First-principles data

[r²SCAN+rVV10 with HSE06 band edges] beta-PbO, substitutional nitrogen on the oxygen site (N_{O}): luminescence band width at 300 K for capture of an electron by the defect with charge 0 = 0.38 eV
[r²SCAN with spin–orbit coupling] tetragonal CrAgAu6 intermetallic (P4/mmm): Ag orbital magnetic moment (spin quantization axis along c) = 0.002 μB, orbital moment μ_L of Ag for spins parallel to the a axis = 0.004 μB
[HSE] rhombohedral Pb2ZrTiO6 (lead zirconium titanium oxide) (R3m), substitutional thallium on the lead site (Tl_{Pb}), 3a (0, 0, 0): charge-state transition level (+/-) referenced to the VBM = 0.84 eV, charge-state transition level (+/-) under the CBM = 3.06 eV
[r²SCAN+rVV10] TlInPaCl6 (P-31c): mean Bader charge on thallium atoms = 0.80 e, mean Bader charge on indium atoms = 0.83 e, mean Bader charge on protactinium atoms = 2.48 e, mean Bader charge on chlorine atoms = -0.68 e
[SOGGA] trigonal CoAg4Cu5 intermetallic (P3m1): calculated energy band gap = 0.00 eV
[r²SCAN] In6W0.5Te0.5O12 (R-3), random solid solution: ΔE_mix = -0.1 meV/atom, mixing enthalpy interaction parameter = -0.009 eV per shared site, mass density = 7.36 g/cm^3, relative volume deviation from Vegard's law = 0.0 %
[GGA-PBEsol] Ga2Al2BAs5 (P1), P1 order with 63% unlike pairs (remark: doubtful: it relaxed to a cell whose proportions differ from the given one's by over 8%): V/N = 20.9 A^3/atom
[r²SCAN] orthorhombic LaAs3O9 (Cmcm): La-site V_zz = -36.5 ×10²¹ V/m², η_Q(La) = 0.82, magnitude of C_Q(La) = 182 MHz, La NQR frequency ν_NQR (highest line) = 36.2 MHz
[r²SCAN+rVV10] Ba2Sn2Bi (Cmmm): interband contribution to ε_2 at 0.5 eV = 23, interband contribution to ε_2 at 0.75 eV = 16, interband contribution to ε_2 at 1 eV = 16, interband contribution to ε_2 at 1.25 eV = 17, interband contribution to ε_2 at 1.5 eV = 15, interband contribution to ε_2 at 2 eV = 16
[HSE06 with spin–orbit coupling] trigonal LuCuS2 (lutetium copper sulfide) (P3m1), n-type carriers: thermopower at 900 K for a doping level of 1e+18 cm⁻³ = -764 μV K⁻¹, thermopower at 900 K for a doping level of 1e+19 cm⁻³ = -566 μV K⁻¹, thermopower at 900 K for a doping level of 1e+20 cm⁻³ = -369 μV K⁻¹, thermopower at 900 K for a doping level of 1e+21 cm⁻³ = -178 μV K⁻¹
[r²SCAN] hexagonal Mg3Ti2BeB12 (magnesium titanium beryllium boride) (P6mm): enthalpy of formation = -0.42 eV per atom
[r²SCAN] monoclinic Ga2O3, interstitial gallium adjacent to substitutional sulfur on the oxygen site (Ga_{i}–S_{O}) (remark: S_O–Ga_i(+3) may not be converged): metastable charge-state transition level (4+/3+) referenced to the VBM = -0.46 eV, metastable charge-state transition level (3+/2+) referenced to the VBM = 2.94 eV